Calculations on MnSnNi10 (space group C2/m) with PBEsol yield a volume of the unit cell of 269.1 Å³, a number of atoms in the cell of 24 and a volume per atom of 11.21 Å³.

With r2SCAN, we obtain for monoclinic ZrTa₃N₆ (space group No. 11) a unit-cell volume (Z = 2) of 219.2 Å³.

Calculations on rhombohedral CaSc₂ZrO₆ (space group No. 146) with PET-MAD-S 1.6 (machine-learned potential) yield a volume of the unit cell (hexagonal axes, 30 atoms) of 374.4 Å³.

With PBEsol, we obtain for rhombohedral V₂WMo₂ (space group No. 166) a unit cell volume (hexagonal axes, 15 atoms) of 215.7 Å³.

With r2SCAN, we obtain for tetragonal FeCo₂Al₃ (space group No. 139) a unit cell volume of 271.6 Å³ and a number of formula units Z of 4.

Calculations on hexagonal CaBi (space group No. 194) with HSE06 yield a cell volume (4 atoms) of 139.3 Å³.

Calculations on TiNb2C2 (space group R-3m) with r2SCAN yield a volume of the unit cell (hexagonal axes, Z = 3) of 187.9 Å³.

With r2SCAN+rVV10, we obtain for monoclinic ThPo₂Br₂ (space group No. 12) a unit-cell volume (20 atoms) of 714.4 Å³.

With r2SCAN, we obtain for orthorhombic Be₄ZnCd₃S₂Te₆ (space group No. 42) a cell volume of 1622 Å³ and a number of formula units Z of 4.

With r2SCAN, we obtain for PaPt3 (space group Pm-3m) a unit cell volume (Z = 1) of 72.56 Å³.

Calculations on tetragonal CdLa₃Y₂ (space group No. 123) with SevenNet-0 (machine-learned potential) yield a conventional cell volume (6 atoms) of 203.3 Å³.

With PBEsol, we obtain for orthorhombic TiNbS₄ (space group No. 65) a volume of the unit cell of 232.6 Å³, a number of atoms in the cell of 12 and a volume per atom of 19.38 Å³.

With r2SCAN, we obtain for orthorhombic Cu₃NbTe₂Se₂ (space group No. 35) a conventional cell volume of 393.6 Å³, a number of atoms in the cell of 16 and a volume per atom of 24.60 Å³.

Calculations on V3ReS4Se4 (space group P-6m2) with PBE+D3(BJ) yield a unit cell volume (12 atoms) of 215.8 Å³.

With LDA, we obtain for hexagonal SnSiC₂ (space group No. 187) a unit-cell volume of 67.31 Å³ and a number of formula units Z of 1.

Calculations on NaLiBe2P2 (space group P-3m1) with r2SCAN yield a cell volume of 93.06 Å³ and a number of formula units Z of 1.